Calculated properties

With DFT-r2SCAN, we obtain for Y6Al2SiS14 [P3] a shear elastic modulus of 33.1 GPa, an E of 85.2 GPa, a Poisson's coefficient ν of 0.29, a density ρ of 3.66 g/cm³, a K of 65.7 GPa and an elastic anisotropy index Aᵁ of 1.1. Experiment gives Al0.50Y3(Si0.50Al0.50)S7 (alloy, hexagonal, P63) a density of 3.712 g/cm³ (single crystal, calculated from X-ray cell).

With DFT-r2SCAN, we obtain for SmCoC2 [No. 38] a shear elastic modulus of 97.5 GPa, an E of 246 GPa, a Poisson's coefficient ν of 0.26, a density ρ of 7.72 g/cm³, a K of 168 GPa and an elastic anisotropy index Aᵁ of 0.35.